Formula & Space group & System & Method & Remark & Result & experiment \\
\hline
OsSbSe & P213 & - & PBE & - & crystallographic density D$_{x}$ 10.55 g/cm^3; decomposition energy (negative if stable) 247 meV/atom; E$_{coh}$ 4.49 eV per atom; electronic density of states at the Fermi level N(E$_{F}$) 1.17 per eV per atom & OsSbSe (arsenopyrite type, P21/c): density 10.89 g/cm³ (298 K, X-ray density) \\
Au2PdSn & Fm-3m & - & MS2 & - & computed E$_{gap}$ 0.00 eV & - \\
PdNiSi$_{4}$ & R-3m, no. 166 & - & PBEsol & - & average volume per atom 14.5 Å³/atom & - \\
HfWRuC & P-6m2, no. 187 & - & PET-OMAD-S (machine-learned potential) & - & average volume per atom 13.6 Å³/atom & - \\
HfAu$_{2}$Sn & Fm-3m, no. 225 & - & LDA & - & E$_{f}$ -0.35 eV per atom & - \\
barium–oxygen complex in 8 nm thick Al$_{1}$Ga$_{18}$In$_{17}$N$_{36}$ & - & - & HSE06 multiphonon and radiative capture coefficients in Shockley-Read-Hall statistics & - & decimal logarithm of the non-radiative Shockley–Read–Hall lifetime -7.86 s & - \\
Pb$_{4}$SnSe$_{5}$ & I4/m, no. 87 & - & r2SCAN+rVV10 & - & E$_{f}$ -0.62 eV per atom & - \\
CaCd$_{2}$ & P6/mmm, no. 191 & - & PBE & - & DOS within ~0.4 eV of E$_{F}$ 0.590 states/eV per atom & - \\
trigonal Se & P3121 & +2% biaxial strain in the (0001) plane & LDA & doubtful: it relaxed to a cell whose proportions differ from the given one's by over 8% & directionally averaged hole effective mass (harmonic mean) 0.201 m0; ΔE vs. the undeformed cell 2.252 meV/atom; avg. in-plane stress (+ = tension) 0.771 GPa & unstrained Se (trigonal, P3121): hole mass 1.4 m_e (density-of-states) \\
CrMnGaC & P6$_{3}$mc, no. 186 & - & r2SCAN & - & maximum magnetic moment on an individual atom 2.76 μB; magnetisation μ$_{0M}$ 0.00 T; unsigned degree of spin polarisation at E$_{F}$ 0.0 %; ferromagnetic stabilization energy relative to the lowest competing magnetic order -5 meV per magnetic atom & - \\
ScAuGe & P-6m2 & - & r2SCAN & - & magnetization M 0.00 μB/atom & - \\
PrCoAl$_{4}$ & Pmma, no. 51 & - & PBE & - & crystallographic density D$_{x}$ 4.74 g/cm^3; decomposition energy (negative if stable) -9 meV/atom; electronic density of states at the Fermi level N(E$_{F}$) 0.29 per eV per atom & - \\
Li$_{2}$ICl & P4/mmm, no. 123 & - & PBEsol & - & computed E$_{gap}$ 4.42 eV & - \\
Li$_{3}$Sn & P3m1, no. 156 & - & r2SCAN & - & integrated solar absorptance A$_{sol}$ of an optically flat surface 54 %; plasmonic quality factor −ε$_{1}$/ε$_{2}$ at 555 nm 0.00; reflectance (555 nm) 35 %; visible light transmittance of a film 10 nm thick 41 %; reflectance difference between polarizations at 555 nm 30 points; median-to-maximum ratio of the plasma frequencies along the three principal axes 1 & - \\
Cu$_{2}$MgO$_{4}$ & P4$_{2}$/m, no. 84 & - & r2SCAN & - & crystallographic density D$_{x}$ 4.37 g/cm^3; E$_{coh}$ 4.13 eV per atom & - \\
MoSeTe & P6$_{3}$mc, no. 186 & 2D slab, 4 layers & MACE-MPA-0+D3(BJ) (machine-learned potential) & - & cleavage energy 0.61 J/m2 & - \\
YZnGe & P-6m2, no. 187 & - & r2SCAN & - & magnetization M 0.00 μB/atom & - \\
zinc-blende GaSb & - & +1% biaxial strain in the (001) plane & PBEsol & - & polycrystalline transverse sound velocity 2.364 km s⁻¹; Debye temperature from elastic constants 254.6 K & unstrained GaSb (F-43m): transverse speed of sound 2.52 km/s; unstrained GaSb (zincblende, F-43m): Debye temperature 266 K (300 K) \\
cubic LiZnSb & - & - & r2SCAN & - & static dielectric constant ε$_{0}$ 21.3 & - \\
NaCuIn$_{2}$S$_{4}$ & I-4, no. 82 & - & PET-OMAD, quasi-harmonic to first order (on a structure that the potential relaxed and DFT didn't) & - & α$_{L}$ (directional avg., 300 K, ML potential) 7.6 ppm/°C; MLIP-predicted mean CLTE, 300 K to 1000 K 8.5 ppm/°C; MLIP-predicted mode-averaged Gruneisen parameter at T = 300 K 0.72; axial thermal expansivity along a at T = 300 K using a machine-learned force field 14.1 ppm/°C; linear thermal expansivity parallel to b at T = 300 K (machine-learned force field) 14.1 ppm/°C; α$_{c}$ (300 K, MLIP) -5.5 ppm/°C & - \\
BeAs$_{2}$ & C2/c, no. 15 & - & diffusion Monte Carlo on cohesion (with LDA's fixed nodes, against r2SCAN+rVV10) & - & cohesive energy correction ΔE$_{coh}$ from diffusion quantum Monte Carlo -0.27 eV per atom & - \\
BaCrUO$_{7}$ & Cmcm, no. 63 & - & r2SCAN+rVV10 & - & E$_{f}$ -2.68 eV per atom & - \\
cubic Y2O3 & Ia-3 & +2.4% biaxial strain in the (001) plane, other dimensions held & r2SCAN & - & electron effective mass m* 0.53 m0 & - \\
K2CoV2O7 & P-421m & - & r2SCAN+U & - & computed E$_{gap}$ 2.74 eV & - \\
BAs doped to 10^18.5 cm⁻³ with beryllium, grown at 900 °C in 10^−3 bar of hydrogen with the anion chemical potential a fraction 0 of the way from the anion-poor to the anion-rich limit, and subsequently annealed at 575 °C & - & - & VASP (PBEsol) & - & log10 p (cm^-3) 18.42; supersaturation expressed as a chemical potential difference -0.547 eV & - \\
PdBe5 & F-43m & - & r2SCAN & - & crystallographic density D$_{x}$ 4.72 g/cm^3; decomposition energy (negative if stable) -54 meV/atom; E$_{coh}$ 4.17 eV per atom; electronic density of states at the Fermi level N(E$_{F}$) 0.15 per eV per atom & PdBe5 (phase not stated): density 4.67 g/cm³ (X-ray density) \\
NiCr$_{2}$O$_{4}$ & Imma, no. 74 & - & PBEsol+DMFT at 600 K & - & magnetic-ion contribution to the states at the poorer edge of the DMFT gap (0 if there is no gap or a wide band sets it) 68 % & - \\
KFe$_{2}$P$_{2}$ & I4/mmm, no. 139 & double counting: fixed, kelvin: 600 & PBEsol+DMFT at 600 K with a fixed double counting, paramagnetic & - & gap in the paramagnetic DMFT spectral function 0.0 eV; mass renormalisation factor within DMFT 1.9; DMFT electronic specific heat coefficient per formula unit 24.8 mJ/(mol K²); largest long-time local moment (z component, paramagnetic DMFT) 0.8 μB; largest equal-time local moment ⟨m_z²⟩^(1/2) from dynamical mean-field theory (DMFT) 1.94 μB & - \\
TaP2 & C2/m & - & PBEsol & - & shear modulus (VRH average) 120.2 GPa; Young's modulus (Voigt–Reuss–Hill average) 294.0 GPa; polycrystalline Poisson's ratio ν (Hill average) 0.223; v$_{L}$ (polycrystal) 6.250 km s⁻¹; polycrystalline transverse sound velocity 3.732 km s⁻¹; Debye temperature from elastic constants 492.4 K & - \\
PbPdF$_{6}$ & R-3, no. 148 & - & PBE & - & crystallographic density D$_{x}$ 5.40 g/cm^3; E$_{coh}$ 3.30 eV per atom & - \\
VSiC$_{2}$ & P-4m2, no. 115 & - & PET-OMat-S (machine-learned potential) & - & average volume per atom 11.2 Å³/atom & - \\
Ti$_{2}$RuCu & P4mm, no. 99 & - & PET-OMat-S (machine-learned potential) & - & shear modulus (VRH average) 60.90 GPa; Young's modulus (Voigt–Reuss–Hill average) 161.2 GPa; C$_{11}$ 203.7 GPa; C$_{12}$ 135.5 GPa; C$_{13}$ 119.6 GPa; C$_{33}$ 209.4 GPa & - \\